First-principles data

Pm-3m CsBr(110) deposited on Fm-3m MgO(100), coincidence cell 2 by r2SCAN+rVV10 with HSE06 band edges => ΔEv (film relative to the substrate) 0.00229 eV, ΔEc (film relative to the substrate) -1.12 eV
intermetallic Ta8Ru3Cu5 (P4mm) by DFT-PBEsol => computed band gap 0.00 eV
yttrium scandium aluminum oxide (Y2ScAlO6) (R-3), uniaxial strain ε = -1.6% along [0001] by SevenNet-l3i5 (machine-learned potential) => minimum optical phonon frequency ω_min at the Γ point (imaginary modes negative) 107.5 cm-1
Pd2AlCu (P4/mmm), 1 + 1 superlattice by SG4 => formation energy per atom -0.63 eV atom⁻¹
magnesium zinc telluride (MgZn2Te3) (Imm2), temperature: 300 by DFT (r2SCAN) => κL,c(300 K) from DFT (r2SCAN) + phonon BTE 13.09 W m-1 K-1
Rb2Si4O9 (P63/m) by DFT (r2SCAN) => computed smallest valence-to-conduction band separation at the same k-point 5.94 eV
magnesium platinum zinc silicide (MgPt2Zn3Si2) (P3m1) by DFT (r2SCAN) => average interband ε₂ between 800 and 2500 nm 17
intermetallic CaAuGa (P-6m2) by DFT (r2SCAN) => magnitude of the Ga quadrupole coupling constant 48.3 MHz, highest ν_NQR(Ga) 24.2 MHz
sinoite (disilicon dinitride oxide) by DFT (r2SCAN) => computed smallest valence-to-conduction band separation at the same k-point 5.61 eV
Mn3Al (Pmmm) by DFT (r2SCAN) => elastic stiffness C11 127 GPa, elastic stiffness C12 81.2 GPa, elastic stiffness C13 44.7 GPa, elastic stiffness C22 110 GPa, elastic stiffness C23 62.4 GPa, elastic stiffness C33 147 GPa
a-C68H32 (2.707 g/cm3) by r2SCAN+rVV10 (remark: a learned potential made the glass) => elastic modulus (E) 513.230 GPa, mean coordination number 3.762, average bond length 1.507 Å, formation energy 0.326 eV atom⁻¹, hydrostatic pressure P 26.484 GPa
Lu(SeO3)F (P21/m), O self-interstitial (O_i) by hybrid DFT (HSE06) => ε(0/2−) − Ev 3.35 eV, Ec − ε(0/2−) 2.07 eV
C4H12CuN2O6 (C2/c) by r2SCAN+rVV10 => avg. Bader vol. (N) 14.4 Å3, avg. Bader vol. (H) 3.7 Å3, avg. Bader vol. (Cu) 10.0 Å3, avg. Bader vol. (C) 6.0 Å3, avg. Bader vol. (O) 14.8 Å3
magnesium niobium sulfide (MgNb2S4) (Pnnm), (001) facet, t_film = 8.4 Å by HISS => computed lowest direct bandgap 0.707 eV
palladium tin telluride (PdSnTe) (P213), (211) facet by DFT (r2SCAN) => specific surface energy 0.70 J/m²
yttrium vanadium oxide (YVO3) (C2/c) by r2SCAN+U => Curie–Weiss temperature 35 K